Simulation summary

GaIn3As4 [P2/m] was studied in PBEsol, where its lowest zone-center optical phonon frequency (negative if imaginary) equals 28.62 cm-1. NaYRuH6 [F-43m] was studied in PBEsol, where its lowest zone-center optical phonon frequency (negative if imaginary) equals 174.4 cm-1, its mean clamped-ion dielectric constant equals 5.539, its orientationally averaged refractive index in the long-wavelength limit equals 2.353 and its birefringence n∥ − n⊥ relative to the optic axis equals 0.000. the Pb2SeTe (100) surface [Pmmn] (17.7-Å-thick slab) was studied in HSE06, where its surface ionization potential equals 4.86 eV. Sr2NF [R-3m] was studied in r2SCAN, where its Bader partial charge averaged over Sr sites equals 1.45 e, its Bader partial charge averaged over N sites equals -2.00 e and its Bader partial charge averaged over F sites equals -0.91 e. Cr2MoO6 [P42/mnm] was studied in HSE06, where its largest sphere-integrated Cr moment magnitude equals 2.41 μ_B. L12 HfPt3 (-2.25% (001) biaxial strain) was studied in SG4, where its lowest zone-center optical phonon frequency (negative if imaginary) equals 112.7 cm-1. Within r2SCAN, Ti3Pd2Pt [P4/mmm] is found to have an antiferromagnetic-to-paramagnetic transition temperature of 139 K, a magnetic ordering temperature in the mean-field approximation of 338 K, a Curie-Weiss temperature θCW of 256 K, a spin-wave bandwidth of 613 meV and a largest spin-wave velocity of 10 km s⁻¹. Al2SSe2 [C2/m] was studied in PBEsol (remark: doubtful), where its low-frequency dielectric constant equals 27.1. LiGeBO4 [I-4] was studied in r2SCAN, where its elastic tensor component C11 equals 176 GPa, its elastic tensor component C12 equals 36.8 GPa, its elastic tensor component C13 equals 76.1 GPa, its elastic tensor component C33 equals 154 GPa, its elastic tensor component C44 equals 79.5 GPa and its elastic tensor component C66 equals 66.2 GPa. Within r2SCAN+rVV10, Rb2SnTe3 [P-1] is found to have an E above hull of 21 meV per atom, an atomisation energy per atom of 2.93 eV per atom, a calculated density of 4.38 g/cc and a spin-orbit-corrected formation energy per atom of -0.825 eV per atom. Within r2SCAN+U, YCoW2O8 [P2] is found to have an E above hull of 38 meV per atom and a calculated density of 7.48 g/cc. Within HSE06, dolomite-type SrSn(BO3)2 [R-3] is found to have an optical dielectric constant of 2.92, a refractive index n of 1.71, a birefringence of 0.113, a reflectance in the transparent region below the gap of 0.069 and an αe of 11.1 Å³ per formula unit. Within r2SCAN+rVV10, C12H9Br2NO2S [P-1] is found to have a number of electrons in occupied 2p states per C atom of 2.8, an occupied C 2p band center relative to the valence band maximum of -4.79 eV, a number of electrons in occupied 1s states per H atom of 0.7, an occupied H 1s band center relative to the valence band maximum of -6.02 eV, a number of electrons in occupied 2p states per O atom of 4.8 and an occupied O 2p band center relative to the valence band maximum of -3.87 eV. Within r2SCAN+U, AgNi2TeO6 [P1] is found to have an E_f of -1.00 eV per atom. Ti6Ir5Cu [Cmmm] was studied in r2SCAN, where its worst-axis ρ0λ equals 14.0 ×10⁻¹⁶ Ω m². Within r2SCAN, ScZrS3 [P21/m] is found to have an abs(CQ) for Zr of 11.4 MHz and a max. NQR freq. (Zr) of 3.12 MHz.